Computed values

1. RbK2Au3As2 [R-3m, rhombohedral]: r2SCAN+rVV10 VB1–VB2 splitting 0.00 eV
2. C6H12N4OS [P-1, triclinic]: r2SCAN+rVV10 VB1–VB2 splitting 0.05 eV
3. K2ZnSn [Cmcm, orthorhombic]: r2SCAN meta-GGA VB1–VB2 splitting 0.59 eV
4. AuSbO4 [C2/c, monoclinic]: r2SCAN meta-GGA VB1–VB2 splitting 0.00 eV
5. ZnIn2TeSe3 [P1, triclinic]: r2SCAN+rVV10 VB1–VB2 splitting 0.18 eV
6. Na2LiAcBr6 [R3, rhombohedral]: r2SCAN+rVV10 VB1–VB2 splitting 0.01 eV
7. Cs6AlSb3 [P2_1/m, monoclinic]: r2SCAN+rVV10 VB1–VB2 splitting 0.09 eV
8. LaAcN2 [R-3m, rhombohedral]: r2SCAN meta-GGA VB1–VB2 splitting 0.20 eV
9. Li2SrCaCl6 [R3, rhombohedral]: r2SCAN+rVV10 VB1–VB2 splitting 0.02 eV
10. Ca3GaN3 [Cmcm]: r2SCAN meta-GGA VB1–VB2 splitting 0.08 eV
11. K3AuSe13 [P2/c, monoclinic]: r2SCAN+rVV10 VB1–VB2 splitting 0.01 eV
12. LaCrO4Cl [C2/m, monoclinic]: r2SCAN meta-GGA VB1–VB2 splitting 0.27 eV